| compound | symmetry | system | method | result |
|---|---|---|---|---|
| langasite-type TaGa3Sr3Si2O14 | - | at 300 K | r2SCAN | κ_L 1.7 W/(m·K); k_L (no isotope scattering) 1.7 W/(m·K); lattice thermal conductivity of a polycrystal with 100 nm grains 1.5 W/(m·K); thermal diffusivity of the lattice 0.75 mm²/s; heat capacity at constant volume (C_v) 2.29 MJ/(m³ K); specific-heat-weighted anharmonic phonon linewidth in percent of frequency 2.9 |
| V4MgO9 | P4/n | at 300 K | r²SCAN+U | phononic part of the thermal conductivity for heat flow along the crystallographic a axis 2.1 W/(m·K); κ_lat (b axis) 2.1 W/(m·K); κ_L along c 1.3 W/(m·K) |
| scheelite-type NaIO4 | - | at 300 K | r2SCAN | phononic part of the thermal conductivity for heat flow along the crystallographic a axis 1.2 W/(m·K); κ_lat (b axis) 1.2 W/(m·K); κ_L along c 1.2 W/(m·K) |
| Fe2Ge3O8 | C2/m | at 600 K | r²SCAN+U | κ_L 6.6 W/(m·K); k_L (no isotope scattering) 6.6 W/(m·K); lattice thermal conductivity of a polycrystal with 100 nm grains 4.7 W/(m·K); thermal diffusivity of the lattice 1.9 mm²/s; heat capacity at constant volume (C_v) 3.57 MJ/(m³ K); specific-heat-weighted anharmonic phonon linewidth in percent of frequency 3.5 |
| CrBeLa3S7 | P63 | at 300 K | r2SCAN | phononic part of the thermal conductivity for heat flow along the crystallographic a axis 1.9 W/(m·K); κ_lat (b axis) 1.9 W/(m·K); κ_L along c 3.6 W/(m·K) |
| MnBaAsF | P4/nmm | at 300 K | r2SCAN | κ_L 6.2 W/(m·K); k_L (no isotope scattering) 6.2 W/(m·K); lattice thermal conductivity of a polycrystal with 100 nm grains 4.0 W/(m·K); thermal diffusivity of the lattice 3.4 mm²/s; heat capacity at constant volume (C_v) 1.79 MJ/(m³ K); specific-heat-weighted anharmonic phonon linewidth in percent of frequency 1.2 |
| Ba2HOBr | P3m1 | at 300 K | r²SCAN+rVV10 | phononic part of the thermal conductivity for heat flow along the crystallographic a axis 4.7 W/(m·K); κ_lat (b axis) 4.7 W/(m·K); κ_L along c 3.2 W/(m·K) |
| Ca3Ta2O8 | I41/a | at 300 K | r2SCAN | phononic part of the thermal conductivity for heat flow along the crystallographic a axis 1.9 W/(m·K); κ_lat (b axis) 1.9 W/(m·K); κ_L along c 2.1 W/(m·K) |